Simulation summary

rhombohedral Bi$_2$CdZrO$_6$ (R3) by HSE → calculated electronic band gap 4.14 eV
C5H4ClNO (Fdd2) by HSE → calculated electronic band gap 4.24 eV
orthorhombic BaSrMgZnN (Pmmm), 3 + 3 superlattice by HSE → calculated electronic band gap 0.00 eV
orthorhombic Ti$_4$Mo$_3$Ir (Pmmm) by r²SCAN → calculated electronic band gap 0.00 eV
orthorhombic In$_3$AsSe$_3$ (Pmn2$_1$) by GW (G0W0@r2SCAN) → calculated electronic band gap 1.20 eV
NiAs-type SnCu, -1.2% biaxial strain in the (10-10) plane by r²SCAN → calculated electronic band gap 0.00 eV
La6Ni6P17 (I-43m) by r²SCAN → calculated electronic band gap 0.00 eV; vs experimental value: band gap 0 eV (a metal, no gap)
K2B10O14(OH)4·H2O (P-1) by HSE → calculated electronic band gap 7.74 eV